Crystal & Space group & Functional & C_v(50 K) [J/(mol K)] & C_v(100 K) [J/(mol K)] & C_v(200 K) [J/(mol K)] & C_v(298 K) [J/(mol K)] & C_v(600 K) [J/(mol K)] & C_v(1000 K) [J/(mol K)] \\
\hline
Sr2Ni(SeO3)2Cl2 & P21/c & r2SCAN+U & 69 & 152 & 229 & 265 & 306 & 317 \\
Ir3Ge7 & Im-3m & DFT (r2SCAN) & 62 & 156 & 219 & 235 & 246 & 248 \\
AgBiP2Se6 & R-3 & r2SCAN+rVV10 & 108 & 169 & 214 & 231 & 244 & 247 \\
SnTeSe & C2/m & r2SCAN+rVV10 & 34.5 & 58.8 & 70.2 & 72.6 & 74.4 & 74.7 \\
orthorhombic manganese germanium nitride (MnGeN2) & - & DFT (r2SCAN) & 9.6 & 28.4 & 55.2 & 72.0 & 90.8 & 96.4 \\
UFe4Al8 & I4/mmm & DFT (r2SCAN) & 39 & 138 & 250 & 287 & 315 & 321 \\
C10H16CdN6NiO2 & C2/c & r2SCAN+rVV10 & 97 & 187 & 299 & 382 & 562 & 698 \\
CaBiGaB2O7 & Cmm2 & DFT (r2SCAN) & 29 & 78 & 151 & 198 & 263 & 284 \\
Y2HfO5 & Pnma & DFT (r2SCAN) & 23.2 & 68.0 & 128.0 & 157.6 & 186.4 & 194.4 \\
germanium ditelluride (GeTe2) & I-42d & r2SCAN+rVV10 & 37.8 & 56.4 & 68.7 & 72.0 & 74.1 & 74.7 \\
L10 TiGa & - & DFT (r2SCAN) & 9.2 & 27.4 & 42.0 & 46.0 & 48.8 & 49.6 \\
Y2PtSi3 & P6/mmm & DFT (r2SCAN) & 36.6 & 81.0 & 119.4 & 133.8 & 145.2 & 148.2 \\
Cd3TeSe2 & Fdd2 & r2SCAN+rVV10 & 70.8 & 115.8 & 139.2 & 144.6 & 148.2 & 149.4 \\
Zr3Cu4Si4 & Immm & DFT (r2SCAN) & 52 & 139 & 220 & 246 & 267 & 272 \\
Mn2AlSi & I4/mmm & DFT (r2SCAN) & 10.4 & 41.6 & 76.4 & 88.0 & 96.8 & 98.8 \\
CsGaTiO4 & Cm & DFT (r2SCAN) & 43.4 & 76.3 & 114.1 & 135.1 & 161.0 & 169.4 \\
rock-salt lanthanum antimonide (LaSb) & - & r2SCAN+rVV10 & 25.2 & 41.2 & 47.4 & 48.8 & 49.6 & 49.8 \\
Ba2Ca2SbAsO & I4mm & r2SCAN+rVV10 & 66.5 & 120.4 & 155.4 & 165.2 & 172.2 & 173.6 \\
Rb3TaO4 & Pnma & DFT (r2SCAN) & 76.8 & 120.0 & 153.6 & 169.6 & 189.6 & 195.2 \\
Ba3NbP3O & Pnma & r2SCAN+rVV10 & 67.2 & 120.8 & 164.8 & 180.8 & 194.4 & 197.6 \\
La3(TeO6)(BO3) & P63 & DFT (r2SCAN) & 48 & 119 & 210 & 259 & 316 & 336 \\
Mg2MnO4 & Cmmm & r2SCAN+U & 5.6 & 28.7 & 88.2 & 123.9 & 158.9 & 168.7 \\
YMnAlO5 & Pbam & r2SCAN+U & 9.6 & 39.2 & 101.6 & 140.0 & 180.8 & 192.0 \\
Sr3HoRhO6 & R-3c & DFT (r2SCAN) & 41 & 109 & 190 & 228 & 261 & 270 \\